Computed values

r2SCAN meta-GGA predicts that a (010) slab of CaCuIn2 intermetallic in Cmcm, orthorhombic (remark: on (010), with the saddle 0.52 eV below the gas) has a r2SCAN activation energy for CO2 dissociation from the gas phase of 0.00 eV.
r2SCAN meta-GGA gives the (112) surface of Ni4H3 in I4/mmm (remark: on (112), nearest to Ni) a r2SCAN activation energy for CO2 dissociation from the gas phase of 0.27 eV.